Calculated properties

Task: estimate the r2SCAN + SOC result for MnAl (space group Pnma).
Answer: spin magnetization 1.30 T
Experiment gives MnAl (L1_0, P4/mmm) a saturation magnetisation of 0.704 T.

Task: estimate the r2SCAN + SOC result for Ni3PdPt3 (space group R-3).
Answer: spin magnetization 0.50 T

Q: What does r2SCAN + SOC give for Y2CoNi3P4 (space group P-4m2)?
A: The spin magnetization is 0.13 T.

Q: What does r2SCAN + SOC give for Sc2Ru3Zn (space group R-3m)?
A: The spin magnetization is 0.19 T.

Task: estimate the r2SCAN + SOC result for CrSnO4 (space group C2/m).
Answer: spin magnetization 0.36 T

Q: What does r2SCAN + SOC give for Y2Ni2Pt5Cu (space group P4/mbm)?
A: The spin magnetization is 0.10 T.

Task: estimate the r2SCAN + SOC result for Sr3GeN (space group Pm-3m).
Answer: spin magnetization 0.06 T

Q: What does r2SCAN + SOC give for Ni3Pt13 (space group Amm2)?
A: The spin magnetization is 0.34 T.

Task: estimate the r2SCAN + SOC result for Fe2NiB (space group I-4).
Answer: spin magnetization 1.67 T

Q: What does r2SCAN + SOC give for Hf6CrSb2 (space group P-62m)?
A: The spin magnetization is 0.15 T.

Task: estimate the r2SCAN + SOC result for TiVCrMn (space group P4mm).
Answer: spin magnetization 0.43 T